DFT results

PET-MAD-S 1.6 (machine-learned potential) gives Cd2SSe (space group #31) a volume of the conventional unit cell of 216.2 Å³ and a number of atoms in the cell of 8. r2SCAN predicts that Ag4InSn (space group #38) has a cell volume V of 232.0 Å³ and a number of atoms in the cell of 12. PET-OMat-S+D3(BJ) (machine-learned potential) gives KAg2PS4 (space group #121) a volume of the unit cell (16 atoms) of 348.7 Å³. r2SCAN+D3(BJ) gives InB5N3P3 (space group #38) a unit cell volume (24 atoms) of 367.7 Å³. r2SCAN+rVV10 predicts that PoOCl2 (space group #11) has a volume of the unit cell of 197.7 Å³ and a number of atoms in the cell of 8. r2SCAN gives magnesium chromite (space group #141) a unit cell volume (28 atoms) of 289.9 Å³ and a volume per atom of 10.36 Å³. PET-MAD-S 1.6 (machine-learned potential) predicts that NiAs-type BaO (space group P63/mmc) has a unit cell volume (4 atoms) of 82.37 Å³. r2SCAN gives Hg2SiS4 (space group #121) a unit-cell volume of 348.1 Å³ and a number of formula units Z of 2. r2SCAN+D4 gives Ta5SeS2 (space group Pm) a cell volume (80 atoms) of 1535 Å³. vdW-DF-cx predicts that LaIrSn3 (space group #107) has a cell volume V of 252.0 Å³ and a number of atoms in the cell of 10. PET-OMat-S (machine-learned potential) predicts that MgCoSb (space group #216) has a conventional cell volume of 222.6 Å³ and a number of atoms in the cell of 12. PBEsol gives Cd4Se3O (space group #8) a unit cell volume of 394.3 Å³ and a number of atoms in the cell of 16. r2SCAN+D4 gives I7Cl (space group #1) a cell volume V of 355.6 Å³, a number of formula units Z of 1 and a volume per atom of 44.45 Å³. r2SCAN+U+rVV10 predicts that FrFe2Cl6 (space group #5) has a unit cell volume of 1183 Å³, a number of atoms in the cell of 36 and a volume per atom of 32.85 Å³. r2SCAN+D4 predicts that tantalum(V) nitride (space group #63) has a volume of the unit cell (Z = 4) of 407.0 Å³ and a volume per atom of 12.72 Å³. GFN1-xTB (tight binding) predicts that AlB3P4 (space group #215) has a conventional cell volume of 114.7 Å³, a number of atoms in the cell of 8 and a volume per atom of 14.34 Å³. r2SCAN predicts that cinnabar-type cadmium telluride has a unit cell volume of 188.6 Å³ and a number of formula units Z of 3. r2SCAN+rVV10 gives AcSbTe3Se (space group #129) a unit cell volume of 370.7 Å³ and a number of formula units Z of 2. PET-MAD-S 1.6 (machine-learned potential) gives Li2GeSe3 (space group #9) a volume of the unit cell of 570.9 Å³ and a number of formula units Z of 4. r2SCAN+rVV10 predicts that AlTa2Se6 (space group #12) has a unit-cell volume (Z = 2) of 417.4 Å³. PBEsol gives Sr2IrPt3Al4 (space group #115) a cell volume of 190.7 Å³ and a number of atoms in the cell of 10. MACE-MPA-0 (machine-learned potential) gives Hf2Pt3Ni3 (space group #47) a unit cell volume (Z = 1) of 117.9 Å³. MACE-MPA-0 (machine-learned potential) predicts that hafnium titanate (space group #51) has a volume of the conventional unit cell (12 atoms) of 156.2 Å³. r2SCAN+rVV10 gives Cu4(SO4)Se (space group P21/m) a cell volume (Z = 4) of 520.8 Å³.